Calculated properties

Compound  Space group  Functional  Remark  Result
NbP  Cmcm  r2SCAN  -  cell volume V 123.6 Å³; number of formula units Z 4
Hg₂MnTcF₁₂  C2/m, #12  rev-vdW-DF2  doubtful: the cell isn't fully relaxed  cell volume V 436.9 Å³; number of formula units Z 2
InGa₅PAs₅  Pmm2, #25  r2SCAN  -  cell volume V (Z = 1) 278.4 Å³
GdHgGa  P6₃/mmc, #194  r2SCAN  -  cell volume V 135.5 Å³; number of atoms in the cell 6
low-temperature GeS₂  Fdd2, #43  r2SCAN+rVV10  -  cell volume V (72 atoms) 1824 Å³
In2BiTe  R-3m  r2SCAN+rVV10  -  cell volume V (hexagonal axes, 12 atoms) 357.2 Å³
CaIn₂Ga₂  I4/mmm, #139  PBEsol  -  cell volume V (Z = 2) 232.9 Å³; volume per atom 23.29 Å³
Co₃Sn₂  R-3m, #166  SevenNet-0 (machine-learned potential)  -  cell volume V (hexagonal axes) 464.1 Å³; number of atoms in the cell 30; volume per atom 15.47 Å³
Sc₂CF₂  P-3m1, #164  r2SCAN+rVV10  -  cell volume V (5 atoms) 60.75 Å³
Fe₃Co₄  R-3m, #166  MEAM (force field)  -  cell volume V (hexagonal axes) 241.1 Å³; number of formula units Z 3
SO₂  Aea2, #41  r2SCAN+D3(BJ)  doubtful: two programs disagree under rVV10  cell volume V 208.6 Å³; number of atoms in the cell 12
TiNbN₂  R-3m, #166  PBE  -  cell volume V (hexagonal axes, Z = 3) 122.3 Å³
InTaS₂  P2₁/m, #11  r2SCAN+rVV10  -  cell volume V (8 atoms) 169.0 Å³; volume per atom 21.12 Å³
Zr4Os5Al  P4/mmm  PBE  -  cell volume V 169.5 Å³; number of atoms in the cell 10; volume per atom 16.95 Å³
EuIn₂As₂  P6₃/mmc, #194  r2SCAN+D3  -  cell volume V 273.1 Å³; number of atoms in the cell 10; volume per atom 27.31 Å³
ordered Cd₀.₇₅Zn₀.₂₅Se  Pm, #6  r2SCAN  -  cell volume V 218.2 Å³; number of atoms in the cell 8
α-CuN₃  -  r2SCAN  -  cell volume V (Z = 8) 409.3 Å³
ordered Sr₀.₅Ca₀.₅NbB₄  Immm, #71  r2SCAN  -  cell volume V (24 atoms) 260.2 Å³
Y4ZnS3  Pm-3m  r2SCAN  -  cell volume V (Z = 1) 176.9 Å³
NaCrPo₂  P-3m1, #164  r2SCAN+rVV10  -  cell volume V 113.4 Å³; number of atoms in the cell 4
Cd₂Hg₂S₃Te  Pc, #7  Stillinger-Weber (force field)  -  cell volume V 431.4 Å³; number of formula units Z 2; volume per atom 26.96 Å³
Na₂LiTlCl₆  Fm-3m, #225  PBEsol  -  cell volume V 1016 Å³; number of formula units Z 4
Cu₂Ti₆O₁₃  C2/m, #12  r2SCAN  -  cell volume V 534.2 Å³; number of atoms in the cell 42
MgYAlGe₂  P3m1, #156  HSE03  -  cell volume V (Z = 1) 109.2 Å³
CuNi3O4  I4/mcm  r2SCAN+U+rVV10  -  cell volume V (Z = 4) 292.8 Å³
TiZrO  P3m1  HISS+SOC  -  cell volume V 41.51 Å³; number of atoms in the cell 3
double perovskite Ba₂ScSbO₆  -  r2SCAN  -  cell volume V (40 atoms) 555.6 Å³
P₂ON₂F₂  Fdd2, #43  r2SCAN  -  cell volume V 797.4 Å³; number of formula units Z 8; volume per atom 14.24 Å³
Ag2SiTeO6  R3  r2SCAN  -  cell volume V (hexagonal axes, Z = 3) 368.6 Å³; volume per atom 12.29 Å³
Mn₂GeBr₆  P-31m, #162  LDA  -  cell volume V (Z = 1) 229.2 Å³
MgCd₄ZnSe₆  P3m1, #156  LDA  -  cell volume V (12 atoms) 315.5 Å³
Ge₂C₃  R-3m, #166  r2SCAN  -  cell volume V (hexagonal axes, 30 atoms) 321.2 Å³